compound; functional; result
orthorhombic GeSe(100) on a TiO2(100) (P42/mnm) substrate; r²SCAN+rVV10 with HSE06 band edges; "band offset VBM(GeSe) − VBM(TiO2) 2.99 eV; band offset CBM(GeSe) − CBM(TiO2) 0.947 eV"
wurtz-stannite Cu2MgSiS4(010) on a TiO2(100) (P42/mnm) substrate; r²SCAN+rVV10 with HSE06 band edges; "band offset VBM(Cu2MgSiS4) − VBM(TiO2) 2.20 eV; band offset CBM(Cu2MgSiS4) − CBM(TiO2) 1.94 eV"
I41/amd LuVO4(110) on Fm-3m BaS(100); r²SCAN+rVV10 with HSE06 band edges; "band offset VBM(LuVO4) − VBM(BaS) -2.67 eV; band offset CBM(LuVO4) − CBM(BaS) -1.32 eV"
cubic MgTe2(110) on an orthorhombic YAlO3(100) substrate; r²SCAN+rVV10 with HSE06 band edges; "band offset VBM(MgTe2) − VBM(YAlO3) 3.84 eV; band offset CBM(MgTe2) − CBM(YAlO3) -1.77 eV"